Calculated properties

## AlB2N2P (space group P3m1)
r2SCAN results
volume of the unit cell: 56.53 Å³
number of formula units Z: 1

## BaEr2O10Si3 (space group P21/m)
r2SCAN results
unit-cell volume (32 atoms): 426.9 Å³
volume per atom: 13.34 Å³

## Co2Mg3 (space group P-3m1)
WC results
unit cell volume: 84.84 Å³
number of atoms in the cell: 5

## BaCa3Ge10H6La6Mg6Sc4 (space group P4mm)
r2SCAN results
volume of the unit cell (36 atoms): 776.2 Å³

## Cu2Mo2Nb3 (space group R3m)
r2SCAN results
unit-cell volume (hexagonal axes): 335.1 Å³
number of formula units Z: 3

## FeCo4Pd (space group P3m1)
HSE06 results
unit cell volume: 76.71 Å³
number of atoms in the cell: 6

## Al3Y2Zn (space group P3m1)
PBEsol results
unit cell volume: 121.5 Å³
number of formula units Z: 1
volume per atom: 20.26 Å³

## WMoSe6 (space group Amm2)
rVV10 results
cell volume V: 409.8 Å³
number of atoms in the cell: 16
volume per atom: 25.61 Å³

## K2TlAsI6 (space group R3)
MS-PBEl results
unit cell volume (hexagonal axes): 1408 Å³
number of atoms in the cell: 30

## rock salt tantalum carbide
PET-OMAD-S (machine-learned potential) results
volume of the unit cell: 87.53 Å³
number of atoms in the cell: 8

## KPbDyBr6 (space group P-31c)
r2SCAN+rVV10 results
unit-cell volume (18 atoms): 657.5 Å³

## open-framework Si (Si24) (space group Cmcm)
r2SCAN results
volume of the unit cell (24 atoms): 519.6 Å³

## AcIn (space group Pm-3m)
r2SCAN+rVV10 results
volume of the conventional unit cell (Z = 1): 68.12 Å³

## NiRhSi4 (space group R-3m)
PBEsol results
unit cell volume (hexagonal axes): 251.2 Å³
number of formula units Z: 3
volume per atom: 13.95 Å³

## CrPd6Pt (space group P4/mmm)
r2SCAN results
unit cell volume (Z = 1): 118.7 Å³

## O6ReSb (space group R-3)
r2SCAN results
unit cell volume (hexagonal axes): 292.1 Å³
number of formula units Z: 3

## B4N3P (space group Amm2)
GFN1-xTB (tight binding) results
unit cell volume (16 atoms): 119.2 Å³

## FeGe3K2Se8 (space group P21)
PBEsol results
cell volume V: 1555 Å³
number of atoms in the cell: 56

## body-centered cubic lithium
PBEsol results
volume of the conventional unit cell: 40.52 Å³
number of atoms in the cell: 2

## IrRh3 (space group I4/mmm)
PET-MAD-S 1.6 (machine-learned potential) results
cell volume: 110.7 Å³
number of formula units Z: 2
volume per atom: 13.83 Å³

## Cr2IrNi (space group Pmm2)
r2SCAN results
conventional cell volume (4 atoms): 51.40 Å³
volume per atom: 12.85 Å³

## MnSe (space group P63/mmc)
r2SCAN results
volume of the conventional unit cell (Z = 2): 78.90 Å³

## CaLaC4 (space group I41/amd)
r2SCAN results
volume of the unit cell: 395.0 Å³
number of formula units Z: 4

## ceria (CeO2)
vdW-DF-cx results
conventional cell volume (Z = 4): 159.1 Å³